First-principles data

With RPBE, we obtain for gadolinium manganite in Pnma a unit cell volume of 245.6 Å³ and a number of atoms in the cell of 20.

Calculations on Cs₃H₂F in Cmmm with SevenNet-0 (machine-learned potential) yield a unit cell volume (24 atoms) of 768.0 Å³.

With DFT-r2SCAN, we obtain for Fe2Be3Ga in R-3m a unit cell volume (hexagonal axes, 18 atoms) of 180.4 Å³.

With DFT (LDA), we obtain for alpha-germanium(II) telluride a unit cell volume (hexagonal axes) of 156.2 Å³ and a number of atoms in the cell of 6.